Computed values

At the r2SCAN+rVV10 level, the ZrN(100)–monolayer SnSe interface (remark: the sheet didn't stay whole) shows a unrelaxed work of separation of 1.353 J/m², a spacing of 2.888 Å, a work function of the contact of 2.249 eV and a change of vacuum level on adding the sheet of 1.225 eV. According to r2SCAN+rVV10, the ZrSiTe–monolayer MoTe<sub>2</sub> interface has a unrelaxed work of separation of 0.292 J/m², a spacing of 3.74 Å, a work function of the contact of 4.91 eV and a change of vacuum level on adding the sheet of -0.0386 eV. At the r2SCAN+rVV10 level, the Mo(111)–monolayer SnS<sub>2</sub> interface (remark: the sheet didn't stay whole) shows a unrelaxed work of separation of 8.101 J/m², a spacing of 0.935 Å, a work function of the contact of 4.134 eV and a change of vacuum level on adding the sheet of 1.794 eV. According to r2SCAN+rVV10, the Ru(0001)–monolayer GaSe interface has a unrelaxed work of separation of 1.18 J/m², a spacing of 2.35 Å, a work function of the contact of 5.07 eV and a change of vacuum level on adding the sheet of -0.818 eV. According to r2SCAN+rVV10, the RhTe<sub>2</sub>–monolayer HfS<sub>2</sub> interface has a unrelaxed work of separation of 0.268 J/m², a spacing of 3.357 Å, a work function of the contact of 5.181 eV and a change of vacuum level on adding the sheet of 0.041 eV. At the r2SCAN+rVV10 level, monolayer antimonene on Al(100) shows a unrelaxed work of separation of 0.550 J/m², a spacing of 2.65 Å and a work function of the contact of 4.45 eV. At the r2SCAN+rVV10 level, the 1T-TaSe<sub>2</sub>–monolayer MoSe<sub>2</sub> interface shows a unrelaxed work of separation of 0.293 J/m², a spacing of 3.45 Å and a work function of the contact of 4.83 eV. At the r2SCAN+rVV10 level, monolayer PbI2 on Hf(0001) (remark: the sheet didn't stay whole) shows a unrelaxed work of separation of 2.884 J/m², a spacing of 2.374 Å, a work function of the contact of 4.624 eV and a change of vacuum level on adding the sheet of 0.346 eV. According to r2SCAN+rVV10, the HfSiS–monolayer WSi<sub>2</sub>N<sub>4</sub> interface has a unrelaxed work of separation of 0.319 J/m², a spacing of 3.273 Å, a work function of the contact of 4.750 eV and a change of vacuum level on adding the sheet of -0.077 eV. At the r2SCAN+rVV10 level, monolayer MoSSe (Se side down) on TaC(100) shows a unrelaxed work of separation of 0.615 J/m², a spacing of 3.121 Å, a work function of the contact of 3.624 eV and a change of vacuum level on adding the sheet of 1.136 eV. At the r2SCAN+rVV10 level, the Sb(01-12)–monolayer GaTe interface shows a unrelaxed work of separation of 0.280 J/m², a spacing of 3.59 Å, a work function of the contact of 4.30 eV and a change of vacuum level on adding the sheet of -0.0617 eV. At the r2SCAN+rVV10 level, the VSe<sub>2</sub>–monolayer phosphorene interface shows a unrelaxed work of separation of 0.318 J/m², a spacing of 3.41 Å, a work function of the contact of 5.20 eV and a change of vacuum level on adding the sheet of -0.0737 eV. At the r2SCAN+rVV10 level, the Pt(110)–monolayer α-In<sub>2</sub>Se<sub>3</sub> (tetrahedral In down) interface (remark: the sheet didn't stay whole) shows a unrelaxed work of separation of 1.903 J/m², a spacing of 2.118 Å and a work function of the contact of 5.313 eV. According to r2SCAN+rVV10, the Hf(0001)–monolayer HfS<sub>2</sub> interface (remark: the sheet didn't stay whole) has a unrelaxed work of separation of 2.804 J/m², a spacing of 1.985 Å, a work function of the contact of 4.547 eV and a change of vacuum level on adding the sheet of 0.410 eV. At the r2SCAN+rVV10 level, monolayer WSe2 on Ru(10-11) shows a unrelaxed work of separation of 1.30 J/m², a spacing of 2.30 Å, a work function of the contact of 5.04 eV and a change of vacuum level on adding the sheet of -0.713 eV. According to r2SCAN+rVV10, the HfN(100)–monolayer MoS<sub>2</sub> interface has a unrelaxed work of separation of 1.505 J/m², a spacing of 2.77 Å, a work function of the contact of 2.245 eV and a change of vacuum level on adding the sheet of 2.328 eV. At the r2SCAN+rVV10 level, monolayer MoSe2 on Ga(010) shows a unrelaxed work of separation of 0.546 J/m², a spacing of 2.71 Å, a work function of the contact of 4.75 eV and a change of vacuum level on adding the sheet of -0.267 eV. At the r2SCAN+rVV10 level, the Mg(0001)–monolayer ZrS<sub>2</sub> interface shows a unrelaxed work of separation of 1.04 J/m², a spacing of 2.14 Å, a work function of the contact of 3.75 eV and a change of vacuum level on adding the sheet of 1.45 eV. According to r2SCAN+rVV10, the Ti<sub>3</sub>C<sub>2</sub>Cl<sub>2</sub>–monolayer MoTe<sub>2</sub> interface has a unrelaxed work of separation of 0.263 J/m², a spacing of 3.63 Å, a work function of the contact of 4.51 eV and a change of vacuum level on adding the sheet of 0.0773 eV. According to r2SCAN+rVV10, monolayer antimonene on Mo(110) has a unrelaxed work of separation of 1.787 J/m², a spacing of 2.52 Å, a work function of the contact of 4.631 eV and a change of vacuum level on adding the sheet of -0.288 eV. At the r2SCAN+rVV10 level, monolayer PdSe2 on Cd(0001) shows a unrelaxed work of separation of 0.509 J/m², a spacing of 2.929 Å, a work function of the contact of 3.891 eV and a change of vacuum level on adding the sheet of 0.493 eV. According to r2SCAN+rVV10, monolayer GaSe on Mo(111) has a unrelaxed work of separation of 1.733 J/m², a spacing of 1.877 Å, a work function of the contact of 3.999 eV and a change of vacuum level on adding the sheet of 0.327 eV. According to r2SCAN+rVV10, the Os(0001)–monolayer HfS<sub>2</sub> interface has a unrelaxed work of separation of 1.36 J/m², a spacing of 2.28 Å, a work function of the contact of 5.46 eV and a change of vacuum level on adding the sheet of -0.333 eV. According to r2SCAN+rVV10, the Ti(11-20)–monolayer GeS interface (remark: the sheet didn't stay whole) has a unrelaxed work of separation of 8.694 J/m², a spacing of -0.007 Å, a work function of the contact of 3.353 eV and a change of vacuum level on adding the sheet of 1.322 eV. At the r2SCAN+rVV10 level, the AuAl<sub>2</sub>(111)–monolayer MoTe<sub>2</sub> interface shows a unrelaxed work of separation of 0.628 J/m², a spacing of 2.77 Å and a work function of the contact of 4.46 eV. At the r2SCAN+rVV10 level, monolayer GeS on CoSi2(110) (remark: the sheet didn't stay whole) shows a unrelaxed work of separation of 1.876 J/m², a spacing of 2.251 Å, a work function of the contact of 4.985 eV and a change of vacuum level on adding the sheet of -0.251 eV. At the r2SCAN+rVV10 level, the Ti(10-11)–monolayer h-BN interface shows a unrelaxed work of separation of 2.042 J/m², a spacing of 2.247 Å, a work function of the contact of 4.158 eV and a change of vacuum level on adding the sheet of -0.825 eV. According to r2SCAN+rVV10, monolayer HfS2 on IrO2(110) has a unrelaxed work of separation of 0.381 J/m², a spacing of 2.31 Å, a work function of the contact of 6.01 eV and a change of vacuum level on adding the sheet of -0.166 eV. According to r2SCAN+rVV10, the PdBi<sub>2</sub>–monolayer Bi<sub>2</sub>Se<sub>3</sub> interface has a unrelaxed work of separation of 0.399 J/m², a spacing of 3.15 Å, a work function of the contact of 3.85 eV and a change of vacuum level on adding the sheet of 0.729 eV. According to r2SCAN+rVV10, the Ru(11-20)–monolayer WSi<sub>2</sub>N<sub>4</sub> interface has a unrelaxed work of separation of 0.864 J/m², a spacing of 2.28 Å, a work function of the contact of 4.44 eV and a change of vacuum level on adding the sheet of -0.966 eV. At the r2SCAN+rVV10 level, the AuAl<sub>2</sub>(111)–monolayer MoSe<sub>2</sub> interface shows a unrelaxed work of separation of 0.601 J/m², a spacing of 2.62 Å and a work function of the contact of 4.43 eV.